DFT results

Compound  Space group  Theory  Remark  Result
Fe2Ir2Pd3  R3m  r2SCAN meta-GGA  doubtful  unit cell volume (hexagonal axes, 21 atoms) 295.4 Å³
Ag4TiTe4  I-42m  PET-OMat-S (machine-learned potential)  -  unit cell volume (Z = 2) 541.4 Å³; volume per atom 30.08 Å³